Computed values

At the r2SCAN meta-GGA level, EuRh$_{2}$Ge$_{2}$ (I4/mmm) shows a minimum Rh–Ge interatomic distance of 2.45 Å and a minimum Eu–Ge interatomic distance of 3.24 Å. According to r2SCAN meta-GGA, Pd$_{2}$Cu$_{2}$Zn$_{7}$ (Imm2) has a minimum Cu–Zn interatomic distance of 2.48 Å and a minimum Pd–Zn interatomic distance of 2.53 Å. According to r2SCAN meta-GGA, FePd6Bi (Fm-3m) has a minimum Fe–Pd interatomic distance of 2.82 Å and a minimum Pd–Bi interatomic distance of 2.82 Å. According to r2SCAN meta-GGA, SrCu2GeS4 (P3221) has a minimum Ge–S interatomic distance of 2.23 Å, a minimum Cu–S interatomic distance of 2.29 Å and a minimum Sr–S interatomic distance of 3.11 Å. According to r2SCAN meta-GGA, YbBiGeO$_{5}$ (Pbca) has a minimum Ge–O interatomic distance of 1.74 Å, a minimum Bi–O interatomic distance of 2.15 Å and a minimum Yb–O interatomic distance of 2.26 Å. At the r2SCAN+rVV10 level, NaLi2SbCl8 (P-1) shows a minimum Li–Cl interatomic distance of 2.29 Å, a minimum Sb–Cl interatomic distance of 2.38 Å and a minimum Na–Cl interatomic distance of 2.60 Å. According to r2SCAN meta-GGA, RuAl$_{12}$ (Im$\bar{3}$) has a minimum Ru–Al interatomic distance of 2.69 Å. According to r2SCAN meta-GGA, VCr$_{2}$AlB$_{4}$ (Pmmm) has a nearest-neighbour B–B distance of 1.73 Å, a minimum Cr–B interatomic distance of 2.16 Å, a minimum Al–B interatomic distance of 2.25 Å and a minimum V–B interatomic distance of 2.27 Å. At the r2SCAN meta-GGA level, La3Ir2Cu2Si4 (Immm) shows a minimum Cu–Si interatomic distance of 2.38 Å, a minimum Ir–Si interatomic distance of 2.44 Å, a minimum La–Si interatomic distance of 3.17 Å and a minimum La–Cu interatomic distance of 3.18 Å. According to r2SCAN meta-GGA, CaLaCo$_{2}$Ge$_{4}$ (Amm2) has a minimum Co–Ge interatomic distance of 2.27 Å, a minimum Ca–Ge interatomic distance of 3.14 Å and a minimum La–Ge interatomic distance of 3.17 Å. According to r2SCAN meta-GGA, Ag2ZnAlF7 (Imma) has a minimum Al–F interatomic distance of 1.80 Å, a minimum Zn–F interatomic distance of 2.00 Å and a minimum Ag–F interatomic distance of 2.37 Å. At the r2SCAN meta-GGA level, MgCdS2 (C2/m) shows a minimum Mg–S interatomic distance of 2.49 Å and a minimum Cd–S interatomic distance of 2.53 Å. At the r2SCAN meta-GGA level, Ba$_{2}$BN$_{2}$Cl (R$\bar{3}$m) shows a minimum B–N interatomic distance of 1.34 Å, a minimum Ba–N interatomic distance of 2.67 Å and a minimum Ba–Cl interatomic distance of 3.36 Å. According to r2SCAN+U, CaLa$_{3}$Mn$_{4}$O$_{12}$ (Pm) has a minimum Mn–O interatomic distance of 1.95 Å, a minimum Ca–O interatomic distance of 2.39 Å and a minimum La–O interatomic distance of 2.43 Å. According to r2SCAN meta-GGA, TiTaCrMn (F-43m) has a minimum Ta–Cr interatomic distance of 2.64 Å, a minimum Ti–Cr interatomic distance of 2.64 Å and a minimum Ti–Mn interatomic distance of 2.64 Å. At the r2SCAN meta-GGA level, Mg$_{2}$Ir$_{5}$InB$_{2}$ (P4/mbm) shows a minimum Ir–B interatomic distance of 2.15 Å, a minimum Ir–In interatomic distance of 2.71 Å and a minimum Mg–B interatomic distance of 2.73 Å. At the r2SCAN+rVV10 level, Nb$_{2}$CS$_{2}$ (R$\bar{3}$m) shows a minimum Nb–C interatomic distance of 2.24 Å and a minimum Nb–S interatomic distance of 2.49 Å. At the r2SCAN meta-GGA level, Li$_{4}$PdIrO$_{6}$ (C2) shows a minimum Ir–O interatomic distance of 1.99 Å, a minimum Pd–O interatomic distance of 2.02 Å and a minimum Li–O interatomic distance of 2.06 Å. At the r2SCAN meta-GGA level, Rh5In2As (Pbam) shows a minimum Rh–As interatomic distance of 2.46 Å and a minimum Rh–In interatomic distance of 2.66 Å. According to r2SCAN+rVV10, Rb$_{2}$AgPBr$_{6}$ (Fm$\bar{3}$m) has a minimum P–Br interatomic distance of 2.57 Å, a minimum Ag–Br interatomic distance of 2.75 Å and a minimum Rb–Br interatomic distance of 3.76 Å. At the r2SCAN+U+rVV10 level, FeWCl$_{5}$ (C2/c) shows a minimum Fe–Cl interatomic distance of 2.39 Å and a minimum W–Cl interatomic distance of 2.46 Å. According to r2SCAN+rVV10, RbTlPaCl$_{6}$ (P$\bar{3}$1c) has a minimum Pa–Cl interatomic distance of 2.65 Å, a minimum Tl–Cl interatomic distance of 3.18 Å and a minimum Rb–Cl interatomic distance of 3.28 Å. According to r2SCAN+rVV10, HgP$_{2}$ (P6$_{3}$/mmc) has a nearest-neighbour P–P distance of 2.25 Å and a nearest-neighbour Hg–Hg distance of 3.26 Å. According to r2SCAN meta-GGA, AuBiAs (P3m1) has a minimum Au–As interatomic distance of 2.64 Å and a minimum Au–Bi interatomic distance of 2.89 Å. According to r2SCAN meta-GGA, Ca$_{2}$YPaO$_{6}$ (R3) has a minimum Pa–O interatomic distance of 2.18 Å, a minimum Y–O interatomic distance of 2.24 Å and a minimum Ca–O interatomic distance of 2.32 Å. According to r2SCAN meta-GGA, Cr$_{3}$Sn$_{2}$Se$_{8}$ (C2/m) has a minimum Cr–Se interatomic distance of 2.55 Å and a minimum Sn–Se interatomic distance of 2.62 Å. At the r2SCAN+rVV10 level, RbKTe2 (P-62m) shows a nearest-neighbour Te–Te distance of 2.78 Å, a minimum Rb–Te interatomic distance of 3.60 Å and a minimum K–Te interatomic distance of 3.64 Å. According to r2SCAN meta-GGA, Sm$_{2}$Mn$_{3}$Cu$_{9}$P$_{7}$ (P$\bar{6}$) has a minimum Cu–P interatomic distance of 2.34 Å, a minimum Mn–P interatomic distance of 2.48 Å and a minimum Sm–P interatomic distance of 2.92 Å. At the r2SCAN meta-GGA level, Na$_{3}$Ce$_{2}$NpN$_{6}$ (C2/m) shows a minimum Np–N interatomic distance of 2.12 Å, a minimum Ce–N interatomic distance of 2.37 Å and a minimum Na–N interatomic distance of 2.58 Å. According to r2SCAN meta-GGA, Ba3Au2Al9 (Immm) has a minimum Au–Al interatomic distance of 2.60 Å, a nearest-neighbour Al–Al distance of 2.65 Å, a minimum Ba–Al interatomic distance of 3.42 Å and a nearest-neighbour Ba–Ba distance of 3.82 Å. At the r2SCAN+U level, KCaNpCl$_{6}$ (P$\bar{3}$1c) shows a minimum Ca–Cl interatomic distance of 2.74 Å, a minimum Np–Cl interatomic distance of 2.77 Å and a minimum K–Cl interatomic distance of 3.17 Å. According to r2SCAN+U, iseite (Mn$_{2}$Mo$_{3}$O$_{8}$) has a minimum Mo–O interatomic distance of 1.96 Å and a minimum Mn–O interatomic distance of 2.03 Å.